According to DFT (r2SCAN), orthorhombic MgB₂C₂ (Pnnm, orthorhombic) has a highest mode slope of 4.9 cm-1/GPa, a highest mode Gruneisen parameter of 0.52, a least Gruneisen parameter of modes from 50 cm-1 of 0.13 and a bulk modulus of 123 GPa.
At the DFT (r2SCAN) level, tetragonal LaPt₂Si₂ (P4/nmm, tetragonal) shows a highest mode slope of 3.5 cm-1/GPa, a highest mode Gruneisen parameter of 1.54, a least Gruneisen parameter of modes from 50 cm-1 of 0.6 and a bulk modulus of 152 GPa.